At the r²SCAN+U level, Rb2Nb6VCl18 (R-3, no. 148) shows a K/μ of 1.49, a longitudinal sound velocity vL of 3.85 km/s, a shear wave velocity of 2.29 km/s, an average sound velocity of 2.54 km/s, a Debye temperature (ΘD) of 264 K and a minimum phonon thermal conductivity of 0.58 W/m-K. According to r²SCAN shifted to the HSE06 gap, CaSbF6 (R-3, no. 148) has a no(589 nm) of 1.26 and an index of refraction for c-polarized light (589 nm) of 1.25. At the r2SCAN meta-GGA level, Ca2NiIr3Si4 (P-4m2, no. 115) shows an average Bader volume of Ca of 12.4 Å^3, an average Bader volume of Ni of 14.1 Å^3, an average Bader volume of Ir of 25.9 Å^3 and an average Bader volume of Si of 11.9 Å^3. According to HSE06 hybrid DFT, Sr2Cu2FeAlO7 (Ima2, no. 46) has a calculated band gap Eg of 3.50 eV.